- orthorhombic CuPt14Ge (space group Cmmm, No. 65): r2SCAN meta-GGA absorption cross section per particle volume (C_abs/V) for a small sphere immersed in water, 400 to 700 nm 14 μm²/μm³, absorption cross section per particle volume (C_abs/V) for a small sphere immersed in water, 700 to 1350 nm 2.2 μm²/μm³
- cubic yttrium(III) carbonate (Y2(CO3)3) (space group I213, No. 199), O interstitial (O_i), in the growth that favours it most: r2SCAN with HSE06 band edges ΔHf (EF = E_VBM + Eg/2) 2.78 eV